DFT results

| formula | space group | case | method | remark | highest Γ-point phonon frequency [cm^-1] |
|---|---|---|---|---|---|
| LaBiV2O8 | I-4m2 | - | r²SCAN | without LO-TO splitting | 889 |
| Sr2Ca2Bi2Se | I4/mmm, No. 139 | - | r2SCAN+rVV10 | without LO-TO splitting | 352 |
| InGa3P2As2 | P3m1, No. 156 | - | r²SCAN | without LO-TO splitting | 370 |
| Ti2W2GeSi | P4mm, No. 99 | - | MACE-MPA-0 (machine-learned potential) | without LO-TO splitting | 366 |
| Cs2PtCl2Br2 | Pmm2, No. 25 | -3% biaxial strain in the (001) plane, other dimensions held | PBEsol | without LO-TO splitting | 315 |
| Li2UO4 | Cmmm | - | r²SCAN | without LO-TO splitting | 718 |
| B2 RuGa | Pm-3m, No. 221 | -0.75% biaxial strain in the (001) plane | PET-OMAD-S (machine-learned potential) | without LO-TO splitting | 227 |
| TlBiTe2 | Fd-3m, No. 227 | - | r2SCAN+rVV10 | without LO-TO splitting | 109 |